DFT results

We ran r2SCAN+rVV10 on rhombohedral Mn3 P1 S8 (space group R-3m) and found that its electron affinity (EA) of a single layer is 5.29 eV, its net magnetisation M of the isolated layer is 8 μB per formula unit, its vertical distance between the top and bottom atoms of a layer is 2.64 Å, its monolayer strain on release from the crystal is 0.0 %, its bulk interlayer spacing is 5.73 Å and its shortest interlayer contact distance d_min is 3.66 Å.
When triclinic Re1 Te2 (space group P-1) is calculated with r2SCAN+rVV10, the electron affinity (EA) of a single layer is 3.77 eV, the vertical distance between the top and bottom atoms of a layer is 4.13 Å, the monolayer strain on release from the crystal is 0.0 %, the bulk interlayer spacing is 7.00 Å and the shortest interlayer contact distance d_min is 3.93 Å.